## NiCr2Se2S2 (space group C2/m)
DFT (r2SCAN) results
magnetic moment per formula unit: 0.00 μB

## In2Rh3O8 (space group C2/m)
DFT (r2SCAN) results
total spin moment: 1.00 μB per formula unit

## Hf5B6 (space group Cmmm)
DFT (r2SCAN) results
magnetic moment per formula unit: 0.00 μB

## Rb2NaFeH6 (space group P-3m1)
DFT (r2SCAN) results
remark: another spin order may be lower
magnetic moment per formula unit: 1.0 μB

## TeO2 (space group Pa-3)
DFT (r2SCAN) results
net magnetic moment: 0.00 μB per formula unit

## Mn5AgGe4 (space group Cm)
DFT (r2SCAN) results
remark: the magnetic order is undecided
magnetic moment: 0.00 μB/formula unit

## Ti5Co (space group P4/mmm)
r2SCAN+rVV10 results
magnetic moment: 0.34 μB per formula unit

## Cu2Ta3NbO11 (space group Cc)
DFT (r2SCAN) results
total magnetic moment per formula unit: 0.00 μ_B

## Tl2AgGaF6 (space group I4/m)
DFT (r2SCAN) results
magnetic moment per formula unit: 0.00 μB

## FeCoCu (space group P3m1)
WC results
remark: another spin order may be lower
magnetic moment: 3.46 μB/formula unit

## CuAu2TiSe4 (space group Pm)
r2SCAN+rVV10 results
total magnetic moment: 0.00 μB per formula unit

## TaVSe5 (space group I4mm)
PBE+U results
remark: another spin order may be lower
total magnetic moment per formula unit: 1.27 μB